Computed values

Calculations on a F_S center in rhombohedral GaSCl (space group R3m) with the study of a defect in HSE06 (with r2SCAN+rVV10's lattice and size correction) yield a HSE06 fluorine donor ionization energy of 1.44 eV, an E_A − E_VBM of the defect (HSE06) of 2.50 eV and a deepest defect energy level above the VBM or below the CBM, whichever is closer (DFT-HSE06) of 1.44 eV.